Li2Ca2Se3 in R-3m, temperature: 300, bands: hse06, carriers: holes, doping: 19; AMSET (r2SCAN's bands fitted to HSE06's, with spin-orbit coupling); μh (AMSET, 300 K): 21 cm²/Vs; AMSET-calculated p-type mobility at room temperature along the axis with the second-highest mobility: 24 cm²/Vs; fraction of hole scattering due to polar phonons in the pure crystal at room temperature: 96 %; polar optical phonon scattering rate of holes in the pure crystal at room temperature: 110.1 per ps; hole drift mobility μ computed using AMSET at a carrier density of 10¹⁹ cm⁻³ and 300 K: 32 cm²/Vs; σ (p = 10¹⁹ cm⁻³, 300 K, AMSET): 52 S/cm